Computed values

Task: estimate the DFT (r2SCAN) result for W78Mo16La6 glass (remark: a learned potential made the glass).
Answer: mass per unit volume 15.893 g cm⁻³ and formation energy per atom 0.459 eV per atom